Simulation summary

| crystal | symmetry | functional | result |
|---|---|---|---|
| orthorhombic LaScAl$_{2}$O$_{6}$ | Imm2, No. 44 | SevenNet-l3i5 (machine-learned potential) | cell volume (20 atoms) 210.2 Å³ |
| triclinic Cu$_{7}$Mn$_{11}$O$_{24}$ | P1, No. 1 | r²SCAN+U+rVV10 | cell volume 434.3 Å³; number of formula units Z 1; volume per atom 10.34 Å³ |
| triclinic CsYHfO$_{4}$ | P$\bar{1}$, No. 2 | r²SCAN | unit-cell volume (14 atoms) 272.4 Å³ |
| cubic WC | F$\bar{4}$3m, No. 216 | PBE | unit cell volume 104.0 Å³; number of atoms in the cell 8; volume per atom 13.00 Å³ |
| trigonal InGaSnF$_{6}$ | P3m1, No. 156 | r²SCAN+rVV10 | conventional cell volume 140.0 Å³; number of formula units Z 1 |
| PbSnTe2 | P4/mmm | revTPSS | unit cell volume (Z = 1) 132.4 Å³ |
| Pb2Cd3Se3Te2 | R3m | SevenNet-0 (machine-learned potential) | unit-cell volume (hexagonal axes, Z = 3) 1080 Å³ |
| Sc4PtAg3 | P4/mmm | PBEsol | conventional cell volume (Z = 1) 150.6 Å³; volume per atom 18.82 Å³ |
| monoclinic Fr$_{2}$CuAgSO$_{3}$ | Cm, No. 8 | HSE06 | cell volume V (Z = 2) 455.7 Å³; volume per atom 28.48 Å³ |
| delafossite AgInO$_{2}$ | R$\bar{3}$m, No. 166 | vdW-DF3-opt2 | unit cell volume (hexagonal axes, 12 atoms) 178.7 Å³ |
| β-KBiS$_{2}$ | - | revPBE | unit cell volume (hexagonal axes, Z = 3) 349.4 Å³; volume per atom 29.12 Å³ |
| Cu2MnZrTe4 | Fmm2 | SevenNet-0 (machine-learned potential) | unit cell volume 956.5 Å³; number of formula units Z 4 |
| rhombohedral CsGeI$_{3}$ | R3m, No. 160 | rev-vdW-DF2 | volume of the conventional unit cell (hexagonal axes, 15 atoms) 633.6 Å³ |
| cubic Ni$_{7}$O$_{8}$ | Fm$\bar{3}$m, No. 225 | r²SCAN+U | unit-cell volume (Z = 4) 571.2 Å³ |
| La5Ag3 | P4/mmm | PBEsol | volume of the unit cell (Z = 1) 222.9 Å³ |
| orthorhombic Sc$_{3}$Ni$_{7}$Si$_{5}$ | Fmm2, No. 42 | r²SCAN | unit cell volume (60 atoms) 814.8 Å³ |